Computed values

* ZrFeIr [Imma]: r²SCAN+SOC magnetic anisotropy ΔE 0.13 meV per magnetic atom